DFT results

Crystal & Symmetry & Theory & Remark & Result \\
\hline
orthorhombic AsSTm & Pnma, #62 & r²SCAN & - & mass per unit volume 7.67 g cm⁻³ \\
a-Ge₂₇Si₂₂Sb₁₂Se₃₉ & - & r2SCAN+rVV10 & a learned potential made the glass & dens. 4.38 g cm⁻³ \\
amorphous 87.6SiO₂-6.2Al₂O₃-6.2Ta₂O₅ (mol%) & - & a learned potential & - & ρ_mass 2.756 g cm⁻³; atom density 64.819 atoms/nm³; average cation CN 4.106 \\
TaCuSi & I4/mmm & r²SCAN & - & mass per unit volume 10.94 g cm⁻³; formation energy with respect to competing phases 16 meV atom⁻¹; cohesive energy 5.93 eV/atom; N(EF) 0.22 per eV per atom \\
tetragonal Al₆CrHf & P4/mmm, #123 & r²SCAN & - & mass per unit volume 5.13 g cm⁻³; formation energy with respect to competing phases 19 meV atom⁻¹; cohesive energy 4.23 eV/atom; N(EF) 0.32 per eV per atom \\
trigonal S₇Ta₂TeW₂ & P3m1, #156 & r2SCAN+D3(BJ) & - & mass per unit volume 7.737 g cm⁻³; average nearest-neighbor distance 2.465 Å; length of lattice vector a 3.258 Å; mean radius of the first coordination shell around the tantalum site 2.438 Å \\
a-Ge₄₇S₃₂Se₂₁ & - & r2SCAN+rVV10 & a learned potential made the glass & dens. 3.99 g cm⁻³ \\
tetragonal NiW & P4/mmm, #123 & r²SCAN & - & mass per unit volume 15.40 g cm⁻³; cohesive energy 6.19 eV/atom; N(EF) 0.821 per eV per atom \\
amorphous 61HfO₂-27BaO-12WO₃ (mol%) & - & r2SCAN+rVV10 & a learned potential made the glass & mass density ρm 7.556 g cm⁻³; tensile modulus 79.808 GPa; mean coordination of the cations 6.457; bond length (mean) 2.301 Å; ΔEf -3.423 eV/atom \\
amorphous As23Si16Sb12Te44.1Se4.9 & - & a learned potential & - & ρ_mass 4.867 g cm⁻³; atom density 30.379 atoms/nm³; MCN 2.783 \\
Ho2HgPb3 & Amm2 & r²SCAN & - & mass per unit volume 11.78 g cm⁻³; formation energy with respect to competing phases 38 meV atom⁻¹; N(EF) 0.55 per eV per atom \\
Fe₇₀B₁₈Si₇P₅ metallic glass & - & r²SCAN & a learned potential made the glass & mass density ρm 6.981 g cm⁻³; average coordination number Z 12.095; bond length (mean) 2.476 Å; ΔEf -0.069 eV/atom \\